DFT results

Ba8HfO48Sr8Ti15 (Imm2)
functional: r2SCANh
magnetic moment: 0.00 μB/formula unit

Cu4O4SSe (P21/m)
functional: r2SCAN+rVV10
magnetic moment: 0.00 μB/formula unit

Eu2IrZn2Al9 (Cmcm)
functional: PBE+U
magnetic moment: 0.00 μB/formula unit

LiSr2Ge3 (Pnnm)
functional: r²SCAN
magnetic moment: 0.00 μB/formula unit

PSe3Y (Pna21)
functional: r2SCAN+rVV10
magnetic moment: 0.00 μB/formula unit

AgPO3 (C2/c)
functional: r²SCAN
magnetic moment: 0.00 μB/formula unit

Al5Ni2Zr (I4/mmm)
functional: r²SCAN
magnetic moment: 0.00 μB/formula unit

AlCaH6Li (P312)
functional: r²SCAN
magnetic moment: 0.00 μB/formula unit

AgInSeTe (Cc)
functional: r2SCAN+rVV10
magnetic moment: 0.00 μB/formula unit

MnPdCo5Ni (Amm2)
functional: GGA-PBEsol
remark: another spin order may be lower
magnetic moment: 11.98 μB/formula unit

LaO12Ta3Y2 (C2/c)
functional: r²SCAN
magnetic moment: 0.00 μB/formula unit

CdMn5Te (P4/mmm)
functional: WC
magnetic moment: 0.00 μB/formula unit

CrSbO4 (chromium antimonate) (Cmcm)
functional: HSE06
remark: not the ground state
magnetic moment: 3.0 μB/formula unit

F40In8Mg7Re (P-1)
functional: r²SCAN
remark: the magnetic order is undecided
magnetic moment: 2.05 μB/formula unit

TlSe-type GaInSe2
functional: r2SCAN+rVV10
magnetic moment: 0.00 μB/formula unit

MoS8Ti2Zr (C2/m)
functional: rVV10
remark: another spin order may be lower
magnetic moment: 1.77 μB/formula unit